Computed values

crystal  space group  case  theory  remark  result  experiment
TaCuSi  Imma  -  r2SCAN  -  volume-normalised absorption cross-section of a small spherical particle in water over 400–700 nm 12 μm²/μm³; volume-normalised absorption cross-section of a small spherical particle in water over 700–1350 nm 4.5 μm²/μm³  -
Cl6 Cs2 P1 Tl1  Fm-3m, cubic  -  HSE06  -  calculated VBM–CBM gap 1.44 eV  -
Ba2 N2 Pt1 Rh1  Pmmm, orthorhombic  -  r2SCAN  -  D(EF) 0.31 per eV per atom  -
In2Ga3O6(AsO4)  P-3  -  r2SCAN+rVV10  -  average volume per atom 11.4 Å^3/atom  -
glassy La2O3–ZrO2 (52.7 mol% La2O3, 47.3 mol% ZrO2)  -  -  r2SCAN+rVV10  a learned potential made the glass  optical dielectric constant 4.31; static dielectric constant 25.3  -
In1 Nb1 Ti2  P4/mmm, tetragonal  -  r2SCAN  -  perceptual lightness L* 78; redness (a*) 0.00; CIE b* 4; CIE 1976 a,b chroma 4  -
Ir4 N1  Pm-3m, cubic  -  vdW-DF-cx  -  wavenumber of the lowest-lying optical phonon at the Brillouin zone centre (negative if imaginary) -333.0 cm⁻¹  -
Co1 Ge1 Ni1 Zn1  F-43m, cubic  (110) surface plane, 6.0 Å film  HSE12s  -  maximum spin magnetic moment on a single atom 1.950 μ_B  -
Hf3 Pd1 Zn2  P4mm, tetragonal  -  r2SCAN  -  number of electrons outside the atoms per formula unit 0.30  -
Cu1 S10 Ti5  P-1, triclinic  -  r2SCAN  -  G-modulus 34.1 GPa; modulus of elasticity in tension 85.2 GPa; lateral contraction ratio ν 0.25; calculated density 3.51 g/cm3; bulk modulus (K) 52.0 GPa; Ranganathan–Ostoja-Starzewski anisotropy index 2.4  -
Pd1 Te4 V1  Cm, monoclinic  -  r2SCAN+rVV10  -  D(EF) 0.41 per eV per atom  -
NiTeO4  Imma  -  r2SCAN+U+rVV10  -  effective electron mass in the a direction 0.31 m_0; me* along b 0.37 m_0; effective electron mass in the c direction 0.64 m_0  -
Cu3PtO6  P1  -  r2SCAN+U  -  formation enthalpy -0.60 eV per atom  -
In1 Mg6 Pd5  Immm, orthorhombic  -  r2SCAN  -  plasma frequency ωp 6.65 eV; root mean square (RMS) electron velocity on the Fermi surface 9.37 ×10⁵ m/s; resistivity–mean free path product (ρλ) 10.8 ×10⁻¹⁶ Ω m²; minimum plasma energy ħω_p 6.21 eV; ωp,max 6.88 eV; ρ × λ (best axis) 10.1 ×10⁻¹⁶ Ω m²  -
Cd2 Hg1 S3  Cmc21, orthorhombic  La at the Hg position (La(Hg))  HSE06  -  (1+/0) thermodynamic transition level above the valence band edge 1.60 eV; (1+/0) thermodynamic transition level below the conduction band edge 0.01 eV  -
Cu1 Dy1 Ge1  P63mc, hexagonal  -  r2SCAN  -  intrinsic resistivity at 300 K 36.0 uOhm cm  -
ReCl2Br2  Immm  -  r2SCAN+D3(BJ)  -  a-axis lattice constant 6.689 Å; unit cell dimension b 7.989 Å; c lattice constant 9.317 Å  -
Ba2 Ge3  Imm2, orthorhombic  -  r2SCAN  -  real relative permittivity (n² − k²) at 633 nm 7.1; imaginary permittivity ε″ at 633 nm 8.3  -
cubic ScSe(100)/stannite Ag2ZnSnS4(001) interface  -  -  r2SCAN+rVV10 with HSE06 band edges  this method failed a lab check: a barrier's change between two metals on one substrate  n-type Schottky barrier 0.532 eV; p-type Schottky barrier 0.793 eV  -
P2 Pt1 Sr2  C2/m, monoclinic  -  r2SCAN  -  D(EF) 0.28 per eV per atom  -
InSn3  I4/mmm  -  r2SCAN  -  average volume per atom 27.1 Å^3/atom  -
AlxGa1−xSb (x = 0.5625)/AlSb heterojunction on GaSb(001)  -  -  HSE06 + spin-orbit coupling  -  conduction band step from the first layer to the second layer 0.023 eV; valence band step from the second layer to the first layer 0.201 eV; calculated energy gap of the first layer 1.232 eV; calculated energy gap of the second layer 1.456 eV  -
H1 Li1 Mn1 O5 S1  P21/c, monoclinic  -  r2SCAN+U  -  average on-site harmonic force constant for lithium 64 N/m; average on-site harmonic force constant for manganese 141 N/m; average on-site harmonic force constant for hydrogen 270 N/m; average on-site harmonic force constant for sulfur 1239 N/m; average on-site harmonic force constant for oxygen 361 N/m  -
Ag2 Ge1 S1 Te2  Cmc21, orthorhombic  -  PBEsol  -  wavenumber of the lowest-lying optical phonon at the Brillouin zone centre (negative if imaginary) 24.52 cm⁻¹; directionally averaged lattice thermal conductivity κL at room temperature 0.577 W m-1 K-1; orientation-averaged phonon thermal conductivity at room temperature for isotopically pure material 0.579 W m-1 K-1  -
Gd1 N4 Nb1 Si1  Pna21, orthorhombic  -  r2SCAN  -  calculated density 5.48 g/cm3; energy above the convex hull of competing phases 95 meV atom⁻¹; energy of cohesion 6.23 eV per atom  -
Pd3SeS2  P42/mmc  -  r2SCAN+rVV10  -  calculated VBM–CBM gap 0.00 eV  -
TaPt5  C2/m  (100) surface, 12.6 Å film  PBEsol  -  electron work function 5.25 eV  -
Hf1 N5 Sc5  C2/m, monoclinic  -  HSE06  -  density of electronic states g(E) within roughly 0.4 eV on either side of the Fermi level 0.230 states/eV per atom  -
NbO  Pm-3m  +1% uniaxial strain along [111]  r2SCAN  -  intrinsic resistivity at 300 K 18.9 uOhm cm  unstrained NbO (Pm-3m): resistivity 20 μΩ cm (300 K, approximate, NbOx with x 0.98 to 1.02)
I41/a NbO2(100) on Fm-3m PbSe(110)  -  -  r2SCAN+rVV10 with HSE06 band edges  -  valence band step from the substrate to the film -0.61 eV  -
Bi2 Ge1 O5  Cm, monoclinic  -  r2SCAN  signs depend on the cell's orientation  second harmonic generation (SHG) coefficient d33 7.70 pm/V; second harmonic generation (SHG) coefficient d11 6.98 pm/V; second harmonic generation (SHG) coefficient d31 -2.54 pm/V; second harmonic generation (SHG) coefficient d13 -1.61 pm/V; second harmonic generation (SHG) coefficient d32 -1.14 pm/V; second harmonic generation (SHG) coefficient d12 -0.46 pm/V  -
Cl9 Cs3 Cu2 Mn1  P-3m1, trigonal  -  r2SCAN+U+rVV10  -  calculated insulating-spin bandgap 4.06 eV  -